Calculated properties

Formula	Symmetry	System	Theory	Remark	Result
Ga₂HfF₆ (gallium hafnium fluoride)	P-3m1, No. 164	-	HSE06	-	calculated minimum direct energy gap 3.61 eV; bandgap calculated with spin–orbit coupling (SOC) 2.55 eV; calculated smallest direct gap including spin–orbit coupling (SOC) 3.56 eV
Er₂Nb₃Ge₄ (erbium niobium germanide)	Pnma, No. 62	-	r2SCAN	-	ΔE_f -0.83 eV/atom
CaAuGe (calcium gold germanide)	Imm2, No. 44	-	r2SCAN	-	worst-axis ρ_0λ 37.7 ×10⁻¹⁶ Ω m²
PdCuSb4	P21/c	-	r2SCAN	-	Cu–Sb nearest-neighbor distance 2.66 angstrom; Pd–Sb nearest-neighbor distance 2.69 angstrom
intermetallic Zr₆PtAl₂	P-62m, No. 189	-	r2SCAN	-	bare plasma frequency ω_pl 3.75 eV; √⟨v_F²⟩ 3.42 ×10⁵ m/s; ρ_0λ product 13.2 ×10⁻¹⁶ Ω m²; minimum unscreened plasma frequency 2.28 eV; Drude plasma energy (maximum over directions) 5.63 eV; electrical resistivity times electron mean free path (ρ·λ) for transport along the best axis 6.60 ×10⁻¹⁶ Ω m²
MgFe2O3	P-1	-	r2SCAN+U	-	crystallographic density D_x 5.11 g cm⁻³; decomposition energy ΔE_d (compound minus competing phases) 17 meV atom⁻¹
Bi substituting for Ge at the interface between GaAs and the Ge(001) substrate	-	0.78×10¹⁴/cm²	r2SCAN	-	energy of segregation from the germanium interior to the interface 0.00 eV
intermetallic Fe₅Pd₆Cu	Immm, No. 71	-	r2SCAN	-	bare plasma frequency ω_pl 5.60 eV; √⟨v_F²⟩ 5.89 ×10⁵ m/s; ρ_0λ product 13.0 ×10⁻¹⁶ Ω m²; minimum unscreened plasma frequency 5.42 eV; Drude plasma energy (maximum over directions) 5.84 eV; electrical resistivity times electron mean free path (ρ·λ) for transport along the best axis 10.9 ×10⁻¹⁶ Ω m²
Cu₂CdSnTe₂Se₂	Fmm2, No. 42	-	r2SCAN + SOC	The undoped crystal's own electrons and holes change the coefficient by 10 μV/K or more up to 10¹⁹ per cm³ at 300 K, up to 10²⁰ at 600 K and up to 10²⁰ at 900 K, and the second set's often at heavier doping and lower temperature too. Those values, of which some even have their sign reversed, hang on the overlap, and on giving electrons and holes the same relaxation time. r2SCAN can close a real gap. HSE06 gives these bands a gap of 0.39 eV	undoped electrical conductivity over relaxation time along the a axis at room temperature 1.8 ×10¹⁸ per Ω m s; undoped electrical conductivity over relaxation time along the a axis at 600 K 4.1 ×10¹⁸ per Ω m s; undoped electrical conductivity over relaxation time along the a axis at 900 K 7.3 ×10¹⁸ per Ω m s; undoped electrical conductivity over relaxation time along the b axis at room temperature 1.4 ×10¹⁸ per Ω m s; undoped electrical conductivity over relaxation time along the b axis at 600 K 3.0 ×10¹⁸ per Ω m s; undoped electrical conductivity over relaxation time along the b axis at 900 K 5.2 ×10¹⁸ per Ω m s
Ge₂STe	-	2D slab	HSE12	doubtful	conduction band minimum below the vacuum level 3.30 eV
Ag₂TeS₃	Cc, No. 9	Ag_Te defect	HSE06	-	(-/2-) thermodynamic transition level above the valence band edge 1.58 eV; (-/2-) thermodynamic transition level below the conduction band edge 0.69 eV; (2-/3-) thermodynamic transition level above the valence band edge 1.60 eV; (2-/3-) thermodynamic transition level below the conduction band edge 0.67 eV
Cs₂TlCu₂Br₇ (cesium thallium copper bromide)	I4/mmm, No. 139	-	HSE06	-	calculated band-gap energy 0.00 eV
Ga_Si at the NiSi₂(110)/Si(110) interface	-	1.59×10¹⁴/cm²	HSE06	an idealized interface; the same calculation in r2SCAN failed its lab check	electron Schottky barrier height 0.45 eV; Schottky barrier height to p-type material, φ_Bp 0.70 eV
Ti₂Se₃ (titanium selenide)	P2₁/m, No. 11	-	MACE-MPA-0 (machine-learned potential)	-	bulk modulus B_0 53 GPa
Y₄ScN₄ (yttrium scandium nitride)	I4/m, No. 87	-	r2SCAN	-	bulk modulus B_0 136 GPa
CuHg2AlTe4	Pmn21	-	HSE06 with spin-orbit coupling where it matters, at 300 K	-	HSE06 density-of-states hole mass m_dh 0.38 m0
PbB₂S₄	I422, No. 97	-	CAM-B3LYP	-	calculated band-gap energy 5.96 eV
Mn3FeCr2(PO4)6	P1	-	r2SCAN+U	-	elastic constant C24 -16.2 GPa; elastic constant C25 -17.9 GPa; elastic constant C26 -5.7 GPa; elastic constant C34 -12.1 GPa; elastic constant C35 -14.2 GPa; elastic constant C36 -9.5 GPa
K3Zn2Cl2F5	I4/mmm	-	r2SCAN	-	electron effective mass for density of states calculations 0.49 m0; N_C (300 K) 8.7e+18 cm⁻³; splitting between the lowest and second-lowest conduction bands 1.51 eV; effective mass of a hole (m*_h) 4.4 m0; m_dh* 7.1 m0; effective density of states at the valence band edge at room temperature 4.7e+20 cm⁻³
Ag₂SiTeO₆	R3, No. 146	-	PBEsol	-	elastic constant C44 -1.81 GPa
intermetallic Ba₃Sr₂Pt₂	C2/m, No. 12	-	r2SCAN	-	calculated band-gap energy 0.00 eV
PdGeS	Pca21	holes	r2SCAN + SOC	The undoped crystal's own electrons and holes change the coefficient by 10 μV/K or more up to 10¹⁸ per cm³ at 300 K, up to 10¹⁹ at 600 K and up to 10²⁰ at 900 K, and the second set's often at heavier doping and lower temperature too. Those values, of which some even have their sign reversed, hang on the gap, and on giving electrons and holes the same relaxation time. r2SCAN usually makes a gap too narrow. HSE06 gives these bands a gap of 0.46 eV	S at carrier concentration 1e+18 cm⁻³ and T = 900 K -87 μV/K; S at carrier concentration 1e+19 cm⁻³ and T = 900 K -30 μV/K; S at carrier concentration 1e+20 cm⁻³ and T = 900 K 241 μV/K; S at carrier concentration 1e+21 cm⁻³ and T = 900 K 147 μV/K
Ba₂GaNbO₆ (barium gallium niobium oxide)	Fm-3m, No. 225	-	r2SCAN	-	electric field gradient V_zz at Ba 0.00 ×10²¹ V/m²; electric field gradient V_zz at Ga 0.00 ×10²¹ V/m²; electric field gradient V_zz at Nb 0.00 ×10²¹ V/m²; electric field gradient V_zz at O 4.62 ×10²¹ V/m²; EFG asymmetry (O) 0.00; magnitude of C_Q(O) 2.86 MHz
YbSn3	Pm-3m	(211) surface	r2SCAN	-	surface energy per unit area 0.61 J/m²